{"compound": "monoclinic SnHgCu2Se2S2", "space_group": "C2, monoclinic", "system": "for T = 300 K", "method": "r2SCAN meta-GGA", "intragrain lattice thermal conductivity along a for a grain size of 100 nm [W/(m·K)]": 0.85, "lattice thermal conductivity along the b axis within a single 100 nm grain [W/(m·K)]": 1.0, "c-axis lattice thermal conductivity of a single 100 nm grain [W/(m·K)]": 1.1}
{"compound": "cubic PdYLiGe", "space_group": "F-43m, cubic", "method": "r2SCAN meta-GGA", "convex hull distance ΔE_hull [meV per atom]": 55, "cohesive energy [eV per atom]": 4.19, "density ρ [g/cm^3]": 6.66}
{"compound": "orthorhombic CrAlBa2Te5", "space_group": "Cmc21, orthorhombic", "method": "r2SCAN+rVV10", "m_e*[100] [m_e]": 0.46, "m_e*[001] [m_e]": 0.77}
{"compound": "hexagonal Cd2Ag3Sr", "space_group": "P6/mmm, hexagonal", "method": "r2SCAN meta-GGA", "intraband plasma frequency [eV]": 6.17, "root mean square (RMS) electron velocity on the Fermi surface [×10⁵ m/s]": 10.1, "resistivity–mean free path product (ρλ) [×10⁻¹⁶ Ω m²]": 13.7, "minimum plasma energy ħω_p [eV]": 5.34, "maximum plasma frequency [eV]": 7.58, "ρλ product along the best axis [×10⁻¹⁶ Ω m²]": 9.42}
{"compound": "tetragonal Ir2MnCr", "space_group": "P4/mmm, tetragonal", "method": "DFT (PBEsol)", "minority-spin electron-phonon coupling constant λ": 0.45, "spin-resolved λ_tr for the minority channel": 0.51}
{"compound": "monoclinic MoZrSb4", "space_group": "Cm, monoclinic", "method": "r2SCAN meta-GGA", "opaque-surface solar absorptance α_sol [%]": 49, "visible transmittance T_vis at a film thickness of 10 nm [%]": 18, "energy width ΔE of the hyperbolic window [eV]": 0.00, "mean ε2 over 800–2500 nm (interband only, no Drude term)": 20}
{"compound": "tetragonal SnZnCs2Te4", "space_group": "I-42m, tetragonal", "method": "DFT (PBEsol)", "electron effective mass m* [m_e]": 0.36}
{"compound": "Mo(110) on a quartz-structured SiO2(0001) substrate", "method": "r2SCAN+rVV10 with HSE06 band edges", "Schottky barrier height for electrons [eV]": 2.05, "experimental value": "Mo on SiO2 (amorphous): Schottky barrier for electrons = 3.4 eV (film, 300 K, photoelectric threshold, metal into oxide, internal photoemission)"}
{"compound": "monoclinic Zn4AsPN6", "space_group": "Cm, monoclinic", "system": "+2% (010) biaxial strain", "method": "HSE06+BSE", "index of refraction at 589 nm (excitons included)": 2.428}
{"compound": "monoclinic BaSe2O5", "space_group": "P21/c, monoclinic", "system": "p-type transport", "method": "HSE06+SOC", "remark": "The holes are so heavy that they may hop rather than move in bands, which the calculation assumes", "Seebeck coefficient at 600 K and a carrier concentration of 1e+18 cm⁻³ [uV/K]": 790, "Seebeck coefficient at 600 K and a carrier concentration of 1e+19 cm⁻³ [uV/K]": 592, "Seebeck coefficient at 600 K and a carrier concentration of 1e+20 cm⁻³ [uV/K]": 394, "Seebeck coefficient at 600 K and a carrier concentration of 1e+21 cm⁻³ [uV/K]": 195}
{"compound": "orthorhombic Pt3Ni", "space_group": "Cmmm, orthorhombic", "method": "DFT (PBEsol)", "electronic mean free path λ at T = 300 K weighted by contribution to the current [nm]": 10, "net majority-spin polarisation of the electric current [%]": 37}
{"compound": "Si0.8125Ge0.1875/Si on Si(001)", "method": "HSE06+SOC", "conduction band lineup (Si measured from Si0.8125Ge0.1875) [eV]": -0.0546, "valence band lineup (Si0.8125Ge0.1875 measured from Si) [eV]": 0.196, "calculated band gap of Si0.8125Ge0.1875 [eV]": 0.982, "calculated band gap of Si [eV]": 1.12}
{"compound": "orthorhombic GaZnNb", "space_group": "Amm2, orthorhombic", "method": "r2SCAN meta-GGA", "per-atom electron population of the occupied Ga(4p) states": 2.6, "band center ε_4p − E_F of occupied Ga states [eV]": -4.08}
{"compound": "orthorhombic MgO", "space_group": "Ibam, orthorhombic", "method": "r2SCAN meta-GGA", "density-of-states mass of conduction electrons [m_e]": 0.41, "effective conduction band density of states (300 K) [cm⁻³]": 6.6e+18, "gap to the next-higher conduction band [eV]": 1.67, "hole effective mass m_p* [m_e]": 1.1, "density of states effective mass of holes [m_e]": 1.3, "effective density of states for holes at T = 300 K [cm⁻³]": 3.8e+19}
{"compound": "Sr2Pt4Zn3Sb", "space_group": "P-4m2", "method": "r2SCAN meta-GGA", "mean Bader effective charge Q_B of Sr [e]": 1.45, "mean Bader effective charge Q_B of Pt [e]": -1.10, "mean Bader effective charge Q_B of Zn [e]": 0.38, "mean Bader effective charge Q_B of Sb [e]": 0.38}
{"compound": "monoclinic GaLaBaS4", "space_group": "P21/m, monoclinic", "method": "r2SCAN+rVV10", "remark": "has imaginary modes", "min. phonon freq. (imag. as negative) [cm⁻¹]": -55, "maximum phonon frequency [cm⁻¹]": 396, "highest LO phonon frequency at Γ [cm⁻¹]": 396}
{"compound": "monoclinic Pt2Sn2TiSe10", "space_group": "C2/m, monoclinic", "method": "rev-vdW-DF2", "DOS near E_F (about ±0.4 eV) [states/eV per atom]": 0.264}
{"compound": "Ca5MgGe2O2", "space_group": "Imm2", "method": "DFT-LDA", "cell volume per atom [Å³ per atom]": 19}
{"compound": "trigonal Zn2BaF6", "space_group": "P-31m, trigonal", "method": "r2SCAN meta-GGA", "m_n* parallel to the (001) plane [m_e]": 0.52, "m_e*[001] [m_e]": 0.57}
{"compound": "dolomite-type MgSnB2O6(01-12) surface", "system": "top layer a half layer of B2O2, then 2 O", "method": "r2SCAN meta-GGA", "offset of occupied surface levels above the VB edge [eV]": 0.52, "directionally averaged tensile surface stress [N/m]": 0.8}
{"compound": "triclinic C30H38O6", "space_group": "P-1, triclinic", "method": "r2SCAN+rVV10", "convex hull distance ΔE_hull [meV per atom]": 146, "cohesive energy [eV per atom]": 4.78, "density ρ [g/cm^3]": 1.29}
{"compound": "rhombohedral Ni3ZnO7", "space_group": "R-3, rhombohedral", "method": "r2SCAN+U", "Δa/a (%) per 1% ΔV/V": 0.13, "percentage change in lattice constant c for a volume change of 1%": 0.74}
{"compound": "CaGe2O5", "space_group": "P-1", "method": "DD-r2SCANH with spin-orbit coupling", "difference between the lowest direct and fundamental band gaps (E_dir − E_g) in DD-r2SCANH [eV]": 0.03}
{"compound": "Al5Y3O12 garnet", "system": "Cr on the Al site (Cr_Al), Wyckoff site 16a, x = 0, y = 0, z = 0", "method": "HSE06 hybrid DFT", "ZPL energy for electron capture by the +1 charge state [eV]": 4.67, "Franck–Condon relaxation energy on electron trapping by the +1 charge state [eV]": 1.11, "mean phonon energy E_ph for capture of an electron by the +1 charge state [meV]": 88, "lower bound to the Huang-Rhys S factor for electron capture at a centre in charge state +1": 12.7, "PL peak position for radiative electron capture by the +1 charge state [eV]": 3.56}